When Zn2Ag3 in C2/c is calculated with r²SCAN, the Ag 4d orbital occupancy per atom is 9.9, the Ag 4d-band center vs. E_F (occupied states) is -5.21 eV, the Zn 3d orbital occupancy per atom is 10 and the Zn 3d-band center vs. E_F (occupied states) is -7.76 eV.

We ran r²SCAN on RhCsF5 in Imma and found that its Cs 5p orbital occupancy per atom is 6.0, its centre of gravity of the occupied Cs 5p states with respect to the top of the valence band is -5.56 eV, its Rh 4d orbital occupancy per atom is 6.6, its centre of gravity of the occupied Rh 4d states with respect to the top of the valence band is -3.21 eV, its F 2p orbital occupancy per atom is 5.5 and its centre of gravity of the occupied F 2p states with respect to the top of the valence band is -3.52 eV.

We ran r²SCAN on InGeSbO6 in P4_2nm and found that its Ge 4p orbital occupancy per atom is 0.9, its centre of gravity of the occupied Ge 4p states with respect to the top of the valence band is -4.89 eV, its Sb 5s orbital occupancy per atom is 0.7, its centre of gravity of the occupied Sb 5s states with respect to the top of the valence band is -8.55 eV, its Sb 5p orbital occupancy per atom is 1.1 and its centre of gravity of the occupied Sb 5p states with respect to the top of the valence band is -4.97 eV.

When Sr2Ir2GaSn3 in Cm is calculated with r²SCAN, the Sn 5s orbital occupancy per atom is 1.5, the Sn 5s-band center vs. E_F (occupied states) is -7.54 eV, the Sn 5p orbital occupancy per atom is 2.9 and the Sn 5p-band center vs. E_F (occupied states) is -3.00 eV.

When Sn2ZnNi8 in Immm is calculated with r²SCAN, the Ni 3d orbital occupancy per atom is 8.9, the Ni 3d-band center vs. E_F (occupied states) is -1.87 eV, the Zn 3d orbital occupancy per atom is 10, the Zn 3d-band center vs. E_F (occupied states) is -7.29 eV, the Sn 5s orbital occupancy per atom is 1.5 and the Sn 5s-band center vs. E_F (occupied states) is -8.36 eV.

When schuetteite (Hg3O6S) in P3_121 is calculated with r2SCAN+rVV10, the Hg 5d orbital occupancy per atom is 9.8, the centre of gravity of the occupied Hg 5d states with respect to the top of the valence band is -4.95 eV, the S 3p orbital occupancy per atom is 1.2, the centre of gravity of the occupied S 3p states with respect to the top of the valence band is -6.41 eV, the O 2p orbital occupancy per atom is 5.0 and the centre of gravity of the occupied O 2p states with respect to the top of the valence band is -3.17 eV.

When Al2MnTe4 in P-42m is calculated with r2SCAN+rVV10, the Mn 3d orbital occupancy per atom is 5.4, the centre of gravity of the occupied Mn 3d states with respect to the top of the valence band is -3.23 eV, the Al 3p orbital occupancy per atom is 1.8, the Te 5s orbital occupancy per atom is 1.7, the centre of gravity of the occupied Te 5s states with respect to the top of the valence band is -11.12 eV and the Te 5p orbital occupancy per atom is 4.5.

We ran r²SCAN on VCsOF4 in Pnma and found that its Cs 5p orbital occupancy per atom is 6.0, its centre of gravity of the occupied Cs 5p states with respect to the top of the valence band is -4.07 eV, its V 3d orbital occupancy per atom is 2.7, its centre of gravity of the occupied V 3d states with respect to the top of the valence band is -2.66 eV, its O 2p orbital occupancy per atom is 4.5 and its centre of gravity of the occupied O 2p states with respect to the top of the valence band is -0.99 eV.

When RbHgPdBr5 in C2/c is calculated with r2SCAN+rVV10, the Rb 4p orbital occupancy per atom is 6.0, the centre of gravity of the occupied Rb 4p states with respect to the top of the valence band is -9.76 eV, the Hg 5d orbital occupancy per atom is 10, the centre of gravity of the occupied Hg 5d states with respect to the top of the valence band is -6.07 eV, the Pd 4d orbital occupancy per atom is 8.9 and the centre of gravity of the occupied Pd 4d states with respect to the top of the valence band is -1.78 eV.

When Na2Tl2IrO6 in C2/m is calculated with r²SCAN, the Tl 6s orbital occupancy per atom is 1.0, the Tl 6s-band center vs. E_F (occupied states) is -5.56 eV, the Tl 6p orbital occupancy per atom is 0.7, the Tl 6p-band center vs. E_F (occupied states) is -4.39 eV, the Ir 5d orbital occupancy per atom is 6.5 and the Ir 5d-band center vs. E_F (occupied states) is -3.84 eV.

We ran r2SCAN+rVV10 on C20H25NO5 in P1 and found that its N 2p orbital occupancy per atom is 3.4 and its centre of gravity of the occupied N 2p states with respect to the top of the valence band is -3.65 eV.

When MnYGe in P4/nmm is calculated with r²SCAN, the Y 4d orbital occupancy per atom is 2.1, the Y 4d-band center vs. E_F (occupied states) is -2.14 eV, the Mn 3d orbital occupancy per atom is 5.5, the Mn 3d-band center vs. E_F (occupied states) is -3.41 eV, the Ge 4s orbital occupancy per atom is 1.4 and the Ge 4s-band center vs. E_F (occupied states) is -9.09 eV.

We ran r²SCAN on IrRu3V2 in P2/m and found that its V 3d orbital occupancy per atom is 3.8, its V 3d-band center vs. E_F (occupied states) is -2.49 eV, its Ru 4d orbital occupancy per atom is 7.3, its Ru 4d-band center vs. E_F (occupied states) is -3.07 eV, its Ir 5d orbital occupancy per atom is 7.8 and its Ir 5d-band center vs. E_F (occupied states) is -3.83 eV.

When Rb2NiPu3O12 in P-1 is calculated with r2SCAN+U, the Rb 4p orbital occupancy per atom is 6.0, the centre of gravity of the occupied Rb 4p states with respect to the top of the valence band is -9.76 eV, the Ni 3d orbital occupancy per atom is 8.1, the centre of gravity of the occupied Ni 3d states with respect to the top of the valence band is -3.01 eV, the Pu 6d orbital occupancy per atom is 1.6 and the centre of gravity of the occupied Pu 6d states with respect to the top of the valence band is -3.75 eV.

When TiYO3Br in C2/m is calculated with r²SCAN, the Br 4p orbital occupancy per atom is 5.4 and the centre of gravity of the occupied Br 4p states with respect to the top of the valence band is -1.31 eV.

When MnCuBaTe3 in Cmcm is calculated with r2SCAN+rVV10, the Ba 5p orbital occupancy per atom is 6.0, the Ba 5p-band center vs. E_F (occupied states) is -13.54 eV, the Cu 3d orbital occupancy per atom is 9.8, the Cu 3d-band center vs. E_F (occupied states) is -2.44 eV, the Mn 3d orbital occupancy per atom is 5.4 and the Mn 3d-band center vs. E_F (occupied states) is -3.55 eV.

When Ga12ZnAg3 in P4/mmm is calculated with r²SCAN, the Ga 4p orbital occupancy per atom is 2.0 and the Ga 4p-band center vs. E_F (occupied states) is -4.33 eV.

When SnCuY2 in P2_1/m is calculated with r²SCAN, the Sn 5p orbital occupancy per atom is 3.4 and the Sn 5p-band center vs. E_F (occupied states) is -2.25 eV.

We ran r²SCAN on IrTcZr2 in Fm-3m and found that its Zr 4d orbital occupancy per atom is 3.0, its Zr 4d-band center vs. E_F (occupied states) is -3.07 eV, its Tc 4d orbital occupancy per atom is 6.3, its Tc 4d-band center vs. E_F (occupied states) is -2.28 eV, its Ir 5d orbital occupancy per atom is 7.9 and its Ir 5d-band center vs. E_F (occupied states) is -3.75 eV.

When Ca3Ga4Ge2 in C2/m is calculated with r²SCAN, the Ga 4s orbital occupancy per atom is 1.1, the Ga 4s-band center vs. E_F (occupied states) is -7.16 eV, the Ga 4p orbital occupancy per atom is 2.6, the Ga 4p-band center vs. E_F (occupied states) is -3.03 eV, the Ge 4s orbital occupancy per atom is 1.3 and the Ge 4s-band center vs. E_F (occupied states) is -9.17 eV.

We ran r2SCAN+rVV10 on C12H12CdI2N2 in C2/c and found that its C 2p orbital occupancy per atom is 2.8, its centre of gravity of the occupied C 2p states with respect to the top of the valence band is -5.33 eV, its I 5p orbital occupancy per atom is 5.6 and its centre of gravity of the occupied I 5p states with respect to the top of the valence band is -1.70 eV.

When LiLuPtPb in F-43m is calculated with r²SCAN, the Lu 5d orbital occupancy per atom is 2.3, the Lu 5d-band center vs. E_F (occupied states) is -2.79 eV, the Lu 4f orbital occupancy per atom is 14, the Lu 4f-band center vs. E_F (occupied states) is -5.26 eV, the Pt 5d orbital occupancy per atom is 9.0 and the Pt 5d-band center vs. E_F (occupied states) is -3.74 eV.

When HfAsH in P-6m2 is calculated with r²SCAN, the H 1s orbital occupancy per atom is 1.1 and the centre of gravity of the occupied H 1s states with respect to the top of the valence band is -5.90 eV.

When In3CdCs3Br8 in R-3m is calculated with r2SCAN+rVV10, the In 5p orbital occupancy per atom is 0.8, the Br 4p orbital occupancy per atom is 5.6 and the centre of gravity of the occupied Br 4p states with respect to the top of the valence band is -2.12 eV.

We ran r²SCAN on CuRu2Sc3 in P4/mmm and found that its Sc 3d orbital occupancy per atom is 1.8, its Sc 3d-band center vs. E_F (occupied states) is -2.01 eV, its Ru 4d orbital occupancy per atom is 7.6, its Ru 4d-band center vs. E_F (occupied states) is -1.97 eV, its Cu 3d orbital occupancy per atom is 9.7 and its Cu 3d-band center vs. E_F (occupied states) is -3.44 eV.

When Y6C2Bi3 in I4/mmm is calculated with r2SCAN+rVV10, the Y 4d orbital occupancy per atom is 1.9, the C 2p orbital occupancy per atom is 3.3, the C 2p-band center vs. E_F (occupied states) is -2.18 eV, the Bi 6s orbital occupancy per atom is 1.6, the Bi 6s-band center vs. E_F (occupied states) is -11.43 eV and the Bi 6p orbital occupancy per atom is 3.9.

We ran r²SCAN on BaZnGe in P63/mmc and found that its Ba 5p orbital occupancy per atom is 6.0, its Ba 5p-band center vs. E_F (occupied states) is -13.83 eV, its Zn 3d orbital occupancy per atom is 10, its Zn 3d-band center vs. E_F (occupied states) is -7.41 eV, its Ge 4s orbital occupancy per atom is 1.7 and its Ge 4s-band center vs. E_F (occupied states) is -8.12 eV.

We ran r2SCAN+U on Rb2CoF6 in Fm-3m and found that its Rb 4p orbital occupancy per atom is 6.0, its centre of gravity of the occupied Rb 4p states with respect to the top of the valence band is -6.76 eV, its Co 3d orbital occupancy per atom is 6.7, its centre of gravity of the occupied Co 3d states with respect to the top of the valence band is -3.26 eV, its F 2p orbital occupancy per atom is 5.6 and its centre of gravity of the occupied F 2p states with respect to the top of the valence band is -1.83 eV.

We ran r2SCAN+U on BaCuO2 in P63/mmc and found that its Ba 5p orbital occupancy per atom is 5.9, its centre of gravity of the occupied Ba 5p states with respect to the top of the valence band is -10.69 eV, its Cu 3d orbital occupancy per atom is 9.3, its centre of gravity of the occupied Cu 3d states with respect to the top of the valence band is -3.45 eV, its O 2p orbital occupancy per atom is 5.2 and its centre of gravity of the occupied O 2p states with respect to the top of the valence band is -2.05 eV.

When InCuPtPd in F-43m is calculated with r²SCAN, the Pd 4d orbital occupancy per atom is 9.4, the Pd 4d-band center vs. E_F (occupied states) is -3.11 eV, the Pt 5d orbital occupancy per atom is 9.1, the Pt 5d-band center vs. E_F (occupied states) is -3.34 eV, the Cu 3d orbital occupancy per atom is 9.8 and the Cu 3d-band center vs. E_F (occupied states) is -2.43 eV.

We ran r²SCAN on ZnY5S4 in I4/m and found that its Y 4d orbital occupancy per atom is 2.2, its Zn 3d orbital occupancy per atom is 9.9, its Zn 3d-band center vs. E_F (occupied states) is -7.29 eV, its S 3p orbital occupancy per atom is 4.7 and its S 3p-band center vs. E_F (occupied states) is -5.12 eV.

We ran r²SCAN on La3Ir2Cu2Si4 in Immm and found that its La 5d orbital occupancy per atom is 2.3, its La 5d-band center vs. E_F (occupied states) is -2.52 eV, its La 4f orbital occupancy per atom is 0.2, its La 4f-band center vs. E_F (occupied states) is -2.02 eV, its Ir 5d orbital occupancy per atom is 8.0 and its Ir 5d-band center vs. E_F (occupied states) is -3.55 eV.